First-principles data

According to r2SCAN meta-GGA, BaScBSe4 [P21/m] has an E_hull of 85 meV atom⁻¹, a cohesive energy (E_coh) of 4.61 eV/atom and a theoretical density of 4.97 g/cm³.

According to DFT (PBEsol), the (010) surface of Pb2FeBiO6 [C2/m] (5.7 Å film) (remark: not the ground state) has a valence band maximum below the vacuum level of 5.20 eV.

At the HSE06 hybrid DFT level, NbRhPtPd [P4mm] (on the lattice of CrRhPtPd) shows a theoretical bandgap of 0.00 eV.

According to HSE06 hybrid DFT, Rb2(AsF6)F2 [C2/m] has a theoretical direct gap Eg^dir of 4.39 eV.